First-principles data

AgS4 (space group C2/m)
functional: r²SCAN+rVV10
absorption of a small sphere in water (400 to 700 nm): 11 μm²/μm³
absorption of a small sphere in water (700 to 1350 nm): 14 μm²/μm³